RuMo₃CN (space group C2, No. 5) / SOGGA / density of states N(E) averaged over approximately E_F ± 0.4 eV 0.635 states/eV per atom
C15 Al₂Sc (space group Fd3̄m, No. 227) / r²SCAN / density of states N(E) averaged over approximately E_F ± 0.4 eV 0.519 states/eV per atom / polycrystalline shear modulus in the Voigt-Reuss-Hill approximation 78.34 GPa / VRH Young's modulus 184.5 GPa / elastic stiffness constant C11 209.9 GPa / elastic stiffness constant C12 38.19 GPa / elastic stiffness constant C44 73.68 GPa
NbTa₄VC₆ (space group P3̄m1, No. 164), neutral vanadium-on-Ta antisite defect (site 1 of 2), periodic cell with 48 atoms / r²SCAN-L / density of states N(E) averaged over approximately E_F ± 0.4 eV 0.370 states/eV per atom
InHfMg₂ (space group P4/mmm, No. 123), W_Hf, on 1 of 8 sublattice sites / r²SCAN / density of states N(E) averaged over approximately E_F ± 0.4 eV 0.396 states/eV per atom